{"formula": "rhombohedral ordered Cd0.6Mg0.4S", "sg": "#160", "xc": "DFT-LDA", "calculated electronic band gap [eV]": 1.31}
{"formula": "Cu(111) contact to 1L-WSi2N4", "xc": "r²SCAN+rVV10", "work of separation without relaxation [J/m²]": 0.429, "monolayer–substrate separation [Å]": 3.20, "WF of the contact [eV]": 4.95, "shift of the vacuum level caused by the 2D overlayer [eV]": -0.842}
{"formula": "forsterite (Mg2SiO4)", "sg": "Pnma", "case": "N on O's site, site 4c at 0.41 0.25 0.27", "xc": "r²SCAN with HSE06 band edges", "(0/+) level relative to the valence band maximum [eV]": 1.08, "(0/+) level's depth below the conduction band minimum [eV]": 5.61, "(-/0) level relative to the valence band maximum [eV]": 2.87, "(-/0) level's depth below the conduction band minimum [eV]": 3.83}
{"formula": "monoclinic RuHBr4", "sg": "#15", "xc": "r²SCAN+rVV10", "ruthenium 4d occupation number per atom": 6.8, "Ru 4d-band center vs. VBM (occupied states) [eV]": -2.14, "hydrogen 1s occupation number per atom": 0.6, "H 1s-band center vs. VBM (occupied states) [eV]": -6.27, "bromine 4p occupation number per atom": 5.2, "Br 4p-band center vs. VBM (occupied states) [eV]": -3.05}
{"formula": "tetragonal La2MgAg", "sg": "#123", "xc": "r2SCAN meta-GGA", "average Bader charge of La [e]": 0.92, "average Bader charge of Mg [e]": -0.38, "average Bader charge of Ag [e]": -1.47}
{"formula": "Mg30FeSnO32", "sg": "P4/mmm", "xc": "r²SCAN+U", "ΔH_f [eV/atom]": -2.88}
{"formula": "cubic Y3Ni6Al2", "sg": "#229", "xc": "r2SCAN meta-GGA", "unscreened intraband plasma energy [eV]": 2.30, "lowest plasmon excitation energy [eV]": 14.00, "LSPR quality factor −ε′/ε″ (λ = 633 nm)": 0.50, "solar absorptance at zero transmittance [%]": 39, "luminous transmittance of a 10 nm thick film [%]": 23, "average imaginary part of the interband relative permittivity (800–2500 nm)": 44}
{"formula": "rhombohedral CaLaAl", "sg": "#166", "xc": "r2SCAN meta-GGA", "lanthanum 5d occupation number per atom": 2.5, "E_F-referenced center of mass of the occupied La 5d partial DOS [eV]": -1.48, "lanthanum 4f occupation number per atom": 0.1, "E_F-referenced center of mass of the occupied La 4f partial DOS [eV]": -1.10, "aluminum 3p occupation number per atom": 2.6, "E_F-referenced center of mass of the occupied Al 3p partial DOS [eV]": -1.62}
{"formula": "Ge0.19Te0.12Se0.47S0.22 glass", "xc": "r²SCAN+rVV10", "remark": "a learned potential made the glass", "mass per unit volume [g/cc]": 3.99}
{"formula": "cubic MgIrRhAl", "sg": "#216", "xc": "DFT (PBEsol)", "lowest q = 0 optical phonon frequency ν_opt (minus sign if imaginary) [cm-1]": 175.1, "electron-phonon interaction constant lambda": 0.106, "electron mean free path at 300 K [nm]": 44.72}
{"formula": "rhombohedral W2Mn3Co", "sg": "#166", "xc": "r2SCAN meta-GGA", "calculated band gap with SOC [eV]": 0.00}
{"formula": "trigonal NiIr2", "sg": "#164", "case": "constrained to the RuIr2 lattice", "xc": "r2SCAN meta-GGA", "density of states within about 0.2 eV of the Fermi energy [states/eV per atom]": 1.001, "⟨v_F⟩ [10⁵ m/s]": 4.463, "near-E_F spin polarization [%]": -17.34, "maximum local spin moment [μB]": 0.831, "polarization-averaged intraband plasma energy [eV]": 7.269, "basal-plane Drude plasma energy ħω_p [eV]": 7.512}
{"formula": "orthorhombic Y9ZnGa2", "sg": "#65", "xc": "PBEsol+U", "volume per atom [Å³/atom]": 26.7}
{"formula": "MgScO(BO3)", "sg": "Pnma", "case": "holes", "xc": "HSE06+SOC", "peak thermoelectric power factor per relaxation time at 300 K [×10¹⁰ W/(m K² s)]": 11, "peak thermoelectric power factor per relaxation time at 600 K [×10¹⁰ W/(m K² s)]": 16, "peak thermoelectric power factor per relaxation time at 900 K [×10¹⁰ W/(m K² s)]": 17}
{"formula": "triclinic C8H14N4O4", "sg": "#2", "xc": "HSE06 hybrid DFT", "calculated electronic band gap [eV]": 3.91}
{"formula": "film of tetragonal Y2BiO2(001) on monoclinic SrNb2O6(010)", "xc": "r²SCAN+rVV10", "remark": "this method failed a lab check: work of separation", "work of separation [J/m²]": 2.13}
{"formula": "orthorhombic MoGe2", "sg": "#62", "xc": "r2SCAN meta-GGA", "remark": "metallic, and in good metals electrons carry most of the heat", "B/G": 1.38, "longitudinal acoustic velocity [km/s]": 6.31, "transverse acoustic velocity [km/s]": 3.83, "average acoustic velocity [km/s]": 4.23, "Debye temperature (Θ_D) [K]": 503, "κ_ph,min [W/mK]": 1.2}
{"formula": "orthorhombic Ca2MgAs2", "sg": "#36", "case": "conduction electrons", "xc": "r²SCAN+SOC", "peak relaxation-time-normalized power factor at 300 K with S at least 100 μV K⁻¹ in absolute value [×10¹⁰ W/(m K² s)]": 4.2, "peak relaxation-time-normalized power factor at 600 K with S at least 100 μV K⁻¹ in absolute value [×10¹⁰ W/(m K² s)]": 12, "peak relaxation-time-normalized power factor at 900 K with S at least 100 μV K⁻¹ in absolute value [×10¹⁰ W/(m K² s)]": 26}
{"formula": "rhombohedral Gd2SeBr2", "sg": "#166", "xc": "r²SCAN+D4", "sliding energy barrier [meV/Å²]": 0.91}
{"formula": "tetragonal Ca2Y4O4TeF6", "sg": "#139", "xc": "r2SCAN meta-GGA", "ΔH_f [eV/atom]": -3.93}
{"formula": "KCr3O8", "sg": "C2/m", "xc": "r²SCAN+U", "percent expansion of the a axis for 1% volume expansion": 0.48, "percent change in lattice parameter b per 1% change in volume": 0.02, "linear strain along c (%) per 1% increase in volume": 0.47}
{"formula": "chalcopyrite CdGeP2", "experimental value": "formation enthalpy -97.2 kJ/mol, or -0.252 eV/atom", "xc": "HSE06 hybrid DFT", "ΔH_f [eV/atom]": -0.16}
{"formula": "Ca2ZrTiO6", "sg": "P21/c", "xc": "r²SCAN shifted to the HSE06 gap", "refractive index in the long-wavelength limit": 2.09, "high-frequency dielectric constant": 4.39, "refractive index at 589 nm": 2.15, "zero-frequency electronic birefringence Δn(0)": 0.010, "refractive-index anisotropy at 589 nm": 0.012, "constringence": 27}
{"formula": "beta-Ga2O3", "sg": "C2/m", "case": "Al on Ga's site next to F on O's site", "xc": "PBE0", "pairing energy (Al_Ga⁰ + F_O⁺ -> (Al_Ga-F_O)⁺, energy released on pairing) [eV]": 0.00}